## Hf2NiAu in No. 99
WC results
remark: doubtful: it includes the strain energy of another functional's geometry
formation energy per atom: -0.4 eV per atom

## MgTi4Ir5 in No. 123
r2SCAN results
formation energy per atom: -0.9 eV per atom

## FeIrAl2 in No. 123
r2SCAN results
formation energy per atom: -0.6 eV per atom

## V2MnCo in No. 123
r2SCAN results
formation energy per atom: -0.1 eV per atom